Q: What does r²SCAN+rVV10 give for amorphous Zn69In16Mg15 oxide (remark: a learned potential made the glass)?
A: The density ρ is 5.490 g/cm3, the Young's modulus is 97.015 GPa, the average number of nearest neighbors per cation is 4.379, the average bond length is 2.022 angstrom and the energy of formation from the elements is -1.755 eV atom⁻¹.

Q: What does r²SCAN+rVV10 give for a-Zn₀.₆₁In₀.₃₃W₀.₀₆O₁.₂₈₅ (remark: a learned potential made the glass)?
A: The density ρ is 6.24 g/cm3.